DFT results

r2SCAN gives Ti<sub>2</sub>Ta<sub>2</sub>AlC<sub>3</sub> in P6<sub>3</sub>mc a total spin moment of 0.00 μB/formula unit.
PBEsol+SOC gives BaGdO<sub>6</sub>I in P312 (remark: another spin order may be lower) a total spin moment of 6.95 μB per formula unit.
SCAN predicts that Sc<sub>5</sub>Ga<sub>3</sub> in P6<sub>3</sub>/mcm has a magnetic moment of 0.45 μB per formula unit.
revTPSS gives B2 ScIr a magnetic moment per formula unit of 0.00 μB.